Simulation summary

r2SCAN predicts that Sc4CPS2 in P2/m has a unit cell volume of 134.5 Å³, a number of atoms in the cell of 8 and a volume per atom of 16.81 Å³. PET-MAD-S 1.6 (machine-learned potential) gives orthorhombic BaPtZn in Cmcm a unit-cell volume of 309.5 Å³ and a number of atoms in the cell of 12. PBE predicts that orthorhombic MgCdSSe in Pmm2 has a conventional cell volume of 105.5 Å³ and a number of atoms in the cell of 4. r²SCANh gives triclinic W8Sb16O47Se in P1 a unit-cell volume (Z = 1) of 1051 Å³ and a volume per atom of 14.60 Å³.